Calculated properties

crystal & symmetry & method & net magnetic moment [μB per atom] \\
\hline
Pt$_4$Co$_2$PdNi & Amm2 & HSE06 & 0.95 \\